| compound | space group | system | method | remark | calculated Eg [eV] | measured |
|---|---|---|---|---|---|---|
| orthorhombic Hf3NiO | Cmcm | - | HSEsol | - | 0.00 | - |
| monoclinic BaCu2S2 | P21/c | - | HSE06 | - | 2.19 | BaCu2S2 (phase not stated): band gap = 2.3 eV |
| trigonal scandium oxysulfide | P-3m1 | -3% uniaxial strain along [0001] | LDA | - | 2.02 | - |
| TiNb | - | film with its surfaces parallel to the (110) planes, about 10 Å thick, with Al for the outermost Nb | HSE12s | - | 0.00 | - |
| tetragonal BaAuIn2Ge | I4mm | - | r2SCAN | - | 0.00 | - |
| monoclinic ordered SiTe1.5S0.5 | Cm | - | HSE06+D3 | doubtful: it relaxed to a cell whose proportions differ from the given one's by over 8% | 1.69 | - |
| tetragonal LuTeCl | P4/nmm | on the lattice of CeTeCl | rMS-RPBEl | - | 1.13 | - |
| trigonal HfTi2C3 | P-3m1 | at 5 GPa | r2SCAN | - | 0.00 | - |
| rhombohedral Ba8SrSb6 | R-3 | - | HSE06 | - | 0.65 | - |
| NbPdSi | Pnma | - | HSE06 | - | 0.00 | - |
| rhombohedral Y5Zr2N6F2 | R-3m | - | r2SCAN+rVV10 | - | 0.00 | - |
| Sc3BiSbTe | P2/c | 2 + 2 superlattice | HSE12 | - | 0.00 | - |
| CSe2 | Cmce | at 2 GPa | SOGGA11-X | - | 4.06 | - |
| tetragonal FeRh4ZnIn2 | P4/mmm | - | HSE06 | - | 0.00 | - |
| monoclinic Co3CuAl4 | P2/m | +3.6% uniaxial strain along [001] | PBEsol+DMFT | - | 0.00 | - |
| monoclinic barium azide | P21/m | - | HSE06 | - | 5.09 | - |
| monoclinic Rb3Y2SbTe6 | C2/m | - | r2SCAN+rVV10 | - | 2.10 | - |
| hexagonal TiNbMo2S8 | P-6m2 | on the lattice of ZrNbMo2S8 | HSE06+D3(BJ) | - | 0.00 | - |
| rhombohedral Zn2FeSbO6 | R3 | - | HSE06 | - | 3.63 | - |
| H-type lanthanum disilicate | - | - | r2SCAN | - | 5.19 | - |
| tetragonal Pd6SbTe2 | I4mm | at 7.5 GPa | PBEsol | - | 0.00 | - |
| rhombohedral Y2GeCl2 | R-3m | two-dimensional structure, 3 layers | vdW-DF2 | - | 0.31 | - |
| trigonal Sn5SiGe6 | P3m1 | -3% biaxial strain in the (0001) plane, other dimensions held | HSE06 | - | 0.00 | - |
| tetragonal MnNi5P | P4/mmm | - | r2SCAN | - | 0.00 | - |
| orthorhombic MgCd2Se3 | Cmc21 | - | r2SCAN | - | 1.83 | - |
| orthorhombic MgY2Co2 | Immm | at 1.5 GPa | HISS | doubtful: it relaxed to a cell whose proportions differ from the given one's by over 8% | 0.00 | - |
| tetragonal NbBO4 | I-4 | - | HSE06 | - | 6.07 | - |
| OsAl | - | (110) film, about 11 Å thick, with Fe for the outermost Os | PBEsol | - | 0.00 | - |
| monoclinic tungsten dioxide | P21 | - | HSE06 | - | 1.18 | - |
| rhombohedral CoW3(PO4)6 | R3 | - | HSE06 | - | 1.23 | - |
| Cu2InGaO4 | C2/m | - | PBEsol | - | 0.48 | - |
| tetragonal Pt2AgAu | P4mm | - | r2SCAN | - | 0.00 | - |